Calculated properties

- LiH (Fm-3m): PBE volume of the unit cell 65.25 Å³, number of formula units Z 4, volume per atom 8.156 Å³
- NbAu (P4/mmm): HISS volume of the unit cell (Z = 1) 34.43 Å³
- hcp Ta (P63/mmc): r²SCAN volume of the unit cell (2 atoms) 37.09 Å³, volume per atom 18.55 Å³
- TiMnN2 (P4/mmm): r²SCAN volume of the unit cell (4 atoms) 37.48 Å³
- In4GaAlP6 (P3m1): PBEsol volume of the unit cell 283.5 Å³, number of formula units Z 1
- MgAgSb (F-43m): PET-OMat-S (machine-learned potential) volume of the unit cell 281.5 Å³, number of formula units Z 4
- AgCuSiSSe2 (P21): r²SCAN volume of the unit cell (Z = 2) 256.1 Å³, volume per atom 21.34 Å³
- Lu3TeSe2H3 (R32): r²SCAN volume of the unit cell (hexagonal axes, Z = 3) 447.2 Å³, volume per atom 16.56 Å³
- AgZrNSe (Pmmn): r²SCAN volume of the unit cell (8 atoms) 144.2 Å³
- CdInAlO4 (R3m): RPBE volume of the unit cell (hexagonal axes) 276.2 Å³, number of formula units Z 3
- Ge2Si (Fm-3m): PBE volume of the unit cell 240.6 Å³, number of formula units Z 4, volume per atom 20.05 Å³
- Fe5CrSi2 (I4/mmm): PBEsol (remark: doubtful) volume of the unit cell 166.5 Å³, number of formula units Z 2, volume per atom 10.41 Å³
- WSi2 (Fddd): SevenNet-l3i5 (machine-learned potential) (remark: doubtful: it relaxed to a cell whose proportions differ from the given one's by over 8%) volume of the unit cell 332.9 Å³, number of formula units Z 8, volume per atom 13.87 Å³
- Cr2Ti3Ge3 (P63/mcm): PBEsol volume of the unit cell (16 atoms) 225.6 Å³
- HfNiSi3 (Cmmm): r2SCAN+rVV10 volume of the unit cell 292.0 Å³, number of formula units Z 4
- LiTi2 (P63/mmc): r²SCAN (remark: doubtful: it relaxed to a cell whose proportions differ from the given one's by over 8%) volume of the unit cell 101.5 Å³, number of atoms in the cell 6
- La4CoBr5 (C2/m): r²SCAN volume of the unit cell 673.8 Å³, number of formula units Z 2
- Au: r²SCAN volume of the unit cell 70.29 Å³, number of atoms in the cell 4
- Pd2NdAs2 (I4/mmm): r²SCAN volume of the unit cell 190.6 Å³, number of formula units Z 2
- OsRbF6 (R-3): r²SCAN volume of the unit cell (hexagonal axes, 24 atoms) 380.9 Å³, volume per atom 15.87 Å³
- rutile GeO2 (P42/mnm): PET-OMat-S+D3(BJ) (machine-learned potential) volume of the unit cell 57.56 Å³, number of atoms in the cell 6
- beta1-ZnNi: SevenNet-l3i5 (machine-learned potential) volume of the unit cell (2 atoms) 24.15 Å³
- Ga4InP2As3 (I-4m2): MACE-MPA-0 (machine-learned potential) volume of the unit cell 474.1 Å³, number of formula units Z 2
- zincblende GaN (F-43m): PBEsol volume of the unit cell (Z = 4) 90.90 Å³
- LiBaTeF (P4/nmm): r2SCAN+rVV10 volume of the unit cell 195.2 Å³, number of formula units Z 2
- Zn3La2Ca (P4/mmm): HISS volume of the unit cell 161.1 Å³, number of atoms in the cell 6, volume per atom 26.84 Å³
- ZrHfLaNaO6 (F-43m): r²SCAN volume of the unit cell (Z = 4) 550.5 Å³
- InCrB2O6 (R-3): r2SCAN+U volume of the unit cell (hexagonal axes, 30 atoms) 286.5 Å³, volume per atom 9.550 Å³
- MoLa2N2O2 (P-6m2): PBE volume of the unit cell (7 atoms) 107.5 Å³
- Sc2TeSe (R3m): SCAN volume of the unit cell (hexagonal axes) 271.3 Å³, number of formula units Z 3
- Re3AgSe5 (P-1): r2SCAN+rVV10 volume of the unit cell 405.2 Å³, number of formula units Z 2
- Mg2(BH4)3H (R32): PBE volume of the unit cell (hexagonal axes, 54 atoms) 848.9 Å³, volume per atom 15.72 Å³